When a neutral palladium vacancy defect (site 5 of 5) in ZrTiPd14 (space group #123) (supercell of 32 atoms) is calculated with LDA, the electronic density of states near the Fermi level (within about 0.4 eV) is 0.953 states/eV per atom.